Hg2IrF6 [#136]
functional: r²SCAN+rVV10
average iridium spin moment with its induced spin polarisation included: 1 μB

BiCuO2 [#194]
functional: r2SCAN meta-GGA
conduction-band density-of-states effective mass: 0.42 mₑ
effective density of states in the conduction band at 300 K: 6.9e+18 cm⁻³
energy separation between the two lowest conduction bands: 0.73 eV
hole mass: 1.6 mₑ
hole density-of-states effective mass: 2.8 mₑ
effective DOS N_v (T = 300 K): 1.2e+20 cm⁻³

monoclinic HfO2 [P21/c], In on Hf's site next to Sr on Hf's site
functional: HSE06 hybrid DFT
remark: the host may rearrange around In_Hf–Sr_Hf(0); the host may rearrange around Sr_Hf(0)
E_b (neutral pair from neutral constituents, positive = bound): 0.80 eV

MgGeN2 [Cm], Mg on Ge's site, site 2a at 0.75 0 0.27
functional: HSE06 hybrid DFT
remark: further charges may be stable
(-1/-2) level relative to the valence band maximum: 0.83 eV
(-1/-2) level's depth below the conduction band minimum: 1.92 eV